DFT results

We ran r2SCAN + spin-orbit coupling on holes in monoclinic In<sub>3</sub>HfF<sub>7</sub> [Cm, monoclinic] and found that its Seebeck coefficient at 600 K (doping 1e+18 per cm³) is 713 μV/K, its Seebeck coefficient at 600 K (doping 1e+19 per cm³) is 514 μV/K, its Seebeck coefficient at 600 K (doping 1e+20 per cm³) is 316 μV/K and its Seebeck coefficient at 600 K (doping 1e+21 per cm³) is 121 μV/K.
We ran DFT (PBEsol) on a (100) film of SmCoGe (about 11 Å thick, with Si for the outermost Ge) (remark: doubtful) and found that its net moment is 1.80 μB per atom.
We ran r2SCAN + spin-orbit coupling on conduction electrons in tetragonal Al<sub>2</sub>GeTe<sub>4</sub> [I-4, tetragonal] (remark: The undoped crystal's own electrons and holes change the coefficient by 10 μV/K or more up to 10¹⁸ per cm³ at 600 K and up to 10¹⁹ at 900 K, and the second set's often at heavier doping and lower temperature too. Those values hang on the gap, and on giving electrons and holes the same relaxation time. r2SCAN usually makes a gap too narrow. HSE06 gives these bands a gap of 0.88 eV) and found that its highest power factor over relaxation time (300 K) is 6.3 ×10¹⁰ W/(m K² s), its highest power factor over relaxation time (600 K) is 21 ×10¹⁰ W/(m K² s) and its highest power factor over relaxation time (900 K) is 40 ×10¹⁰ W/(m K² s).
We ran strained cells' levels (r2SCAN, without spin-orbit coupling) on monoclinic RbRh<sub>5</sub>S<sub>8</sub> [C2/m, monoclinic] (temperature: 600, bands: hse06, carriers: holes, doping: 19) and found that its holes' deformation potential is 1.1 eV.
When electrons in SrCuSbOSe2 [P21/m] is calculated with r2SCAN + spin-orbit coupling (remark: The undoped crystal's own electrons and holes change the coefficient by 10 μV/K or more up to 10¹⁸ per cm³ at 900 K, and the second set's often at heavier doping and lower temperature too. Those values hang on the gap, and on giving electrons and holes the same relaxation time. r2SCAN usually makes a gap too narrow. HSE06 gives these bands a gap of 1.78 eV), the Seebeck coefficient at 900 K (doping 1e+18 per cm³) is -616 μV/K, the Seebeck coefficient at 900 K (doping 1e+19 per cm³) is -432 μV/K, the Seebeck coefficient at 900 K (doping 1e+20 per cm³) is -237 μV/K and the Seebeck coefficient at 900 K (doping 1e+21 per cm³) is -74 μV/K.
We ran DFT (PBEsol) on tetragonal Sc<sub>4</sub>RhCo<sub>3</sub> [P4/mmm, tetragonal] and found that its energy of formation is -0.52 eV per atom.
We ran DFT (r2SCAN) on tetragonal U<sub>2</sub>RuGa<sub>8</sub> [P4/mmm, tetragonal] (remark: metallic, and in good metals electrons carry most of the heat) and found that its bulk over shear modulus is 1.49, its longitudinal sound speed is 4.54 km/s, its transverse sound speed is 2.70 km/s, its mean sound speed is 2.99 km/s, its Debye temperature is 336 K and its minimum lattice thermal conductivity is 0.79 W/(m K).
When Ca<sub>Y</sub>-Ge<sub>Y</sub> in cubic yttrium(III) oxide [Ia-3, cubic] is calculated with hybrid DFT (HSE06) (remark: the host may rearrange around Ca_Y(+1)), the binding energy (positive if they attract) (Fermi level at the host's own trapped hole's level) is 0.94 eV.